Within r²SCAN, ordered Zr$_{4.5}$Ti$_{0.5}$In [P4/mmm] is found to have a hull distance of 31 meV per atom, a crystal binding energy relative to isolated atoms of 5.23 eV per atom, an electronic density of states at the Fermi level N(E$_{F}$) of 0.89 per eV per atom, a band-structure Sommerfeld coefficient γ$_{band}$ of 12.60 mJ/(mol K²) and a crystal density of 6.84 g/cm3.
Within r²SCAN, Sr$_{2}$Au$_{4}$In$_{5}$ [Immm] is found to have a hull distance of 108 meV per atom, a crystal binding energy relative to isolated atoms of 3.16 eV per atom, an electronic density of states at the Fermi level N(E$_{F}$) of 0.36 per eV per atom, a band-structure Sommerfeld coefficient γ$_{band}$ of 9.3 mJ/(mol K²), a crystal density of 9.56 g/cm3 and a ΔH$_{f}$ (incl. SOC) of -0.495 eV per atom.
YCuZn [P-62m] was studied in r²SCAN, where its hull distance equals 8 meV per atom, its crystal binding energy relative to isolated atoms equals 3.50 eV per atom, its electronic density of states at the Fermi level N(E$_{F}$) equals 0.60 per eV per atom, its band-structure Sommerfeld coefficient γ$_{band}$ equals 4.23 mJ/(mol K²) and its crystal density equals 6.50 g/cm3.
Within r²SCAN, YTaN$_{2}$ [P6$_{3}$/mmc] is found to have a hull distance of 24 meV per atom, a crystal binding energy relative to isolated atoms of 7.05 eV per atom, an electronic density of states at the Fermi level N(E$_{F}$) of 0.02 per eV per atom, a band-structure Sommerfeld coefficient γ$_{band}$ of 0.20 mJ/(mol K²), a crystal density of 10.26 g/cm3 and a ΔH$_{f}$ (incl. SOC) of -1.628 eV per atom.
ScPd$_{14}$Ga [P4/mmm] was studied in r²SCAN, where its hull distance equals 28 meV per atom, its crystal binding energy relative to isolated atoms equals 4.36 eV per atom, its electronic density of states at the Fermi level N(E$_{F}$) equals 0.95 per eV per atom, its band-structure Sommerfeld coefficient γ$_{band}$ equals 35.7 mJ/(mol K²) and its crystal density equals 11.07 g/cm3.
Ca$_{2}$Ni$_{7}$GaP$_{3}$ [I-4m2] was studied in r²SCAN, where its hull distance equals 4 meV per atom, its crystal binding energy relative to isolated atoms equals 4.54 eV per atom, its electronic density of states at the Fermi level N(E$_{F}$) equals 0.47 per eV per atom, its band-structure Sommerfeld coefficient γ$_{band}$ equals 14.4 mJ/(mol K²) and its crystal density equals 6.08 g/cm3.
Ru$_{2}$Rh$_{3}$Pt$_{2}$ [C2/m] was studied in r²SCAN, where its hull distance equals 37 meV per atom, its crystal binding energy relative to isolated atoms equals 5.76 eV per atom, its electronic density of states at the Fermi level N(E$_{F}$) equals 1.14 per eV per atom, its band-structure Sommerfeld coefficient γ$_{band}$ equals 18.76 mJ/(mol K²), its crystal density equals 15.18 g/cm3 and its ΔH$_{f}$ (incl. SOC) equals -0.007 eV per atom.
RbSrPu$_{2}$I$_{8}$ [P2/m] was studied in r2SCAN+U, where its hull distance equals 41 meV per atom, its electronic density of states at the Fermi level N(E$_{F}$) equals 0.52 per eV per atom, its band-structure Sommerfeld coefficient γ$_{band}$ equals 14.8 mJ/(mol K²), its crystal density equals 4.79 g/cm3 and its density of states at the Fermi energy including spin-orbit interaction equals 0.61 per eV per atom.
La$_{2}$MgAg$_{2}$ [P4/mbm] was studied in r²SCAN, where its hull distance equals 4 meV per atom, its crystal binding energy relative to isolated atoms equals 3.33 eV per atom, its electronic density of states at the Fermi level N(E$_{F}$) equals 1.01 per eV per atom, its band-structure Sommerfeld coefficient γ$_{band}$ equals 11.95 mJ/(mol K²) and its crystal density equals 6.18 g/cm3.
Y$_{2}$ZrGe$_{2}$ [P4/mbm] was studied in r²SCAN, where its hull distance equals 99 meV per atom, its crystal binding energy relative to isolated atoms equals 5.19 eV per atom, its electronic density of states at the Fermi level N(E$_{F}$) equals 0.62 per eV per atom, its band-structure Sommerfeld coefficient γ$_{band}$ equals 7.30 mJ/(mol K²) and its crystal density equals 5.99 g/cm3.
Mg$_{6}$Sb$_{5}$ [R-3c] was studied in r2SCAN+rVV10, where its hull distance equals 103 meV per atom, its crystal binding energy relative to isolated atoms equals 2.61 eV per atom, its electronic density of states at the Fermi level N(E$_{F}$) equals 0.60 per eV per atom, its band-structure Sommerfeld coefficient γ$_{band}$ equals 15.6 mJ/(mol K²), its crystal density equals 4.05 g/cm3 and its ΔH$_{f}$ (incl. SOC) equals -0.349 eV per atom.
Within r2SCAN+rVV10, Ba$_{3}$Zn$_{2}$P$_{4}$ [C2/m] is found to have a hull distance of 8 meV per atom, a crystal binding energy relative to isolated atoms of 3.72 eV per atom, an electronic density of states at the Fermi level N(E$_{F}$) of 0.06 per eV per atom, a band-structure Sommerfeld coefficient γ$_{band}$ of 1.26 mJ/(mol K²) and a crystal density of 4.82 g/cm3.
SrZn$_{2}$Si$_{2}$ [P2$_{1}$/m] was studied in r²SCAN, where its hull distance equals 41 meV per atom, its crystal binding energy relative to isolated atoms equals 3.13 eV per atom, its electronic density of states at the Fermi level N(E$_{F}$) equals 0.14 per eV per atom, its band-structure Sommerfeld coefficient γ$_{band}$ equals 1.65 mJ/(mol K²) and its crystal density equals 4.78 g/cm3.
Within r²SCAN, Ra$_{2}$Os$_{7}$O$_{18}$ [P-1] is found to have a hull distance of 0.0 meV per atom, a crystal binding energy relative to isolated atoms of 5.56 eV per atom, an electronic density of states at the Fermi level N(E$_{F}$) of 0.31 per eV per atom, a band-structure Sommerfeld coefficient γ$_{band}$ of 19.7 mJ/(mol K²), a crystal density of 10.23 g/cm3 and a ΔH$_{f}$ (incl. SOC) of -1.461 eV per atom.
IrZn$_{2}$Si [P6$_{3}$/mmc] was studied in r²SCAN, where its hull distance equals 0.0 meV per atom, its crystal binding energy relative to isolated atoms equals 4.13 eV per atom, its electronic density of states at the Fermi level N(E$_{F}$) equals 0.16 per eV per atom, its band-structure Sommerfeld coefficient γ$_{band}$ equals 1.52 mJ/(mol K²), its crystal density equals 9.93 g/cm3 and its ΔH$_{f}$ (incl. SOC) equals -0.432 eV per atom.
TiRu$_{5}$Al$_{4}$ [P4/mmm] was studied in r²SCAN, where its hull distance equals 20 meV per atom, its crystal binding energy relative to isolated atoms equals 5.81 eV per atom, its electronic density of states at the Fermi level N(E$_{F}$) equals 0.70 per eV per atom, its band-structure Sommerfeld coefficient γ$_{band}$ equals 16.5 mJ/(mol K²) and its crystal density equals 8.13 g/cm3.
Within r²SCAN, MgZr5In3 [P63/mcm] is found to have a hull distance of 8 meV per atom, a crystal binding energy relative to isolated atoms of 4.48 eV per atom, an electronic density of states at the Fermi level N(E$_{F}$) of 0.74 per eV per atom, a band-structure Sommerfeld coefficient γ$_{band}$ of 15.75 mJ/(mol K²) and a crystal density of 6.86 g/cm3.
Within r²SCAN, Ti$_{5}$PtZn$_{2}$ [I4/mmm] is found to have a hull distance of 94 meV per atom, a crystal binding energy relative to isolated atoms of 4.39 eV per atom, an electronic density of states at the Fermi level N(E$_{F}$) of 0.85 per eV per atom, a band-structure Sommerfeld coefficient γ$_{band}$ of 16.00 mJ/(mol K²), a crystal density of 7.43 g/cm3 and a ΔH$_{f}$ (incl. SOC) of -0.387 eV per atom.
La2PdAgAs2O2 [P-4m2] was studied in r²SCAN, where its hull distance equals 68 meV per atom, its crystal binding energy relative to isolated atoms equals 5.20 eV per atom, its electronic density of states at the Fermi level N(E$_{F}$) equals 0.48 per eV per atom, its band-structure Sommerfeld coefficient γ$_{band}$ equals 9.04 mJ/(mol K²) and its crystal density equals 7.32 g/cm3.
Within r²SCAN, LaAg$_{2}$In$_{3}$ [C2/m] is found to have a hull distance of 57 meV per atom, a crystal binding energy relative to isolated atoms of 3.15 eV per atom, an electronic density of states at the Fermi level N(E$_{F}$) of 0.40 per eV per atom, a band-structure Sommerfeld coefficient γ$_{band}$ of 5.70 mJ/(mol K²) and a crystal density of 7.96 g/cm3.
Within r²SCAN, Sc$_{2}$MgIn$_{5}$ [Amm2] is found to have a hull distance of 79 meV per atom, a crystal binding energy relative to isolated atoms of 3.07 eV per atom, an electronic density of states at the Fermi level N(E$_{F}$) of 0.44 per eV per atom, a band-structure Sommerfeld coefficient γ$_{band}$ of 8.24 mJ/(mol K²) and a crystal density of 6.36 g/cm3.
Within r²SCAN, Pd2PtAu8 [C2/m] is found to have a hull distance of 18 meV per atom, a crystal binding energy relative to isolated atoms of 3.80 eV per atom, an electronic density of states at the Fermi level N(E$_{F}$) of 0.28 per eV per atom, a band-structure Sommerfeld coefficient γ$_{band}$ of 7.4 mJ/(mol K²), a crystal density of 17.84 g/cm3 and a ΔH$_{f}$ (incl. SOC) of -0.055 eV per atom.
La$_{12}$Ga$_{5}$Al [Immm] was studied in r²SCAN, where its hull distance equals 51 meV per atom, its crystal binding energy relative to isolated atoms equals 4.03 eV per atom, its electronic density of states at the Fermi level N(E$_{F}$) equals 0.89 per eV per atom, its band-structure Sommerfeld coefficient γ$_{band}$ equals 37.6 mJ/(mol K²) and its crystal density equals 5.92 g/cm3.
Sr2Pt3Au4 [Fmmm] was studied in r²SCAN, where its hull distance equals 27 meV per atom, its crystal binding energy relative to isolated atoms equals 4.45 eV per atom, its electronic density of states at the Fermi level N(E$_{F}$) equals 0.28 per eV per atom, its band-structure Sommerfeld coefficient γ$_{band}$ equals 5.85 mJ/(mol K²), its crystal density equals 14.19 g/cm3 and its ΔH$_{f}$ (incl. SOC) equals -0.614 eV per atom.